Crystal & Symmetry & Theory & Volume of the unit cell (Z = 2) [Å³] \\
\hline
Sr2SnTiO6 & Amm2 & DFT (PBEsol) & 260.8 \\